First-principles data

Sc6P3SeS2 [C2/m] by r2SCAN => Vzz(Se) 0.64 ×10²¹ V/m², Se quadrupolar asymmetry parameter ηQ 0.80, Vzz(S) 0.14 ×10²¹ V/m², S quadrupolar asymmetry parameter ηQ 0.96, absolute value of the nuclear quadrupole coupling constant of sulfur 0.234 MHz, highest ν_NQR(S) 0.134 MHz
Pd5SnSi [P4/mmm] by r2SCAN => mean interband ε″ (800–2500 nm) 55
tetragonal lanthanum gold oxide (La2AuO2) [I4/mmm] by r2SCAN => average Bader volume per La atom 20.4 Å³, average Bader volume per Au atom 37.8 Å³, average Bader volume per O atom 13.7 Å³
monoclinic C7H19Cl2N3OPtS [Cc] by r2SCAN+rVV10 => electron DOS mass mde 8.7 mₑ, 300 K effective density of conduction-band states NC 6.5e+20 cm⁻³, energy separation to the next conduction band 0.00 eV, valence-band hole effective mass 36 mₑ, mdh* 15 mₑ, effective density of states at the valence band edge at 300 K 1.5e+21 cm⁻³